Computed values

GeReS$_{3}$ (space group P1) was studied in vdW-DF-cx, where its cell volume (60 atoms) equals 1218 Å³.
wurtzite indium antimonide was studied in SCAN, where its cell volume (4 atoms) equals 138.4 Å³.